Simulation summary

La5CaS8 (I-4, No. 82) | DFT (r2SCAN) | formation energy from the elements: -2.48 eV/atom
CuIn3Bi3 (Fmm2) | hybrid DFT (HSE06) (remark: doubtful: it includes the strain energy of another functional's geometry) | formation energy from the elements: 0.12 eV/atom
theta-Ga2Cu | DFT (r2SCAN) | formation energy from the elements: -0.08 eV/atom
AlCo4Ge3 (R3, No. 146) | DFT (r2SCAN) | formation energy from the elements: -0.16 eV/atom
Ag4Mg4Y3 (Immm, No. 71) | DFT (r2SCAN) | formation energy from the elements: -0.22 eV/atom
Ag6SrBa12 (Im-3, No. 204) | DFT (r2SCAN) | formation energy from the elements: -0.16 eV/atom
tungsten dioxide (WO2) (P42/mnm, No. 136) | r2SCAN+U | formation energy from the elements: -1.99 eV/atom [experiment: WO2 (P21/c): formation enthalpy = -570 kJ/mol (298 K)]
Be4IrV (F-43m, No. 216) | DFT (r2SCAN) | formation energy from the elements: -0.53 eV/atom
CuC6N2H4SCl (Ima2, No. 46) | r2SCAN+rVV10 | formation energy from the elements: -0.03 eV/atom
RhTi6Ge2 (P-62m, No. 189) | DFT (r2SCAN) | formation energy from the elements: -0.60 eV/atom
LuCuS2 (P3m1) | HSE06+D3 | formation energy from the elements: -1.58 eV/atom
C12H20Cl2N2OPt (P-1, No. 2) | r2SCAN+rVV10 | formation energy from the elements: -0.23 eV/atom
AuAlSr2 (Amm2, No. 38) | PET-OMat-S (machine-learned potential) | formation energy from the elements: -0.49 eV/atom
CoCuFrS2 (I-4m2, No. 119) | DFT (r2SCAN) | formation energy from the elements: -0.72 eV/atom
LaSr2O3 (Immm, No. 71) | DFT (r2SCAN) | formation energy from the elements: -2.94 eV/atom
C21H40N8O11 (P1, No. 1) | r2SCAN+rVV10 | formation energy from the elements: -0.46 eV/atom